r2SCAN+D3(BJ) gives ScSb3Se4S2 in Pm an average nearest-neighbor distance around S (CN = 6) of 2.892 Å.